Simulation summary

* IrPtB (P2₁/m, monoclinic): r²SCAN volume per atom 12.8 A^3/atom
* Er₃NiAl₃Ge₂ (P-62m, hexagonal): r²SCAN DOS at EF 0.42 per eV per atom
* B2 TiCo (Pm-3m): MS2 theoretical E_gap 0.00 eV [experimental value: band gap 0 eV (a metal, no gap)]
* CeMg₂Rh₃ (P-3m1, trigonal): r²SCAN DOS at EF 0.34 per eV per atom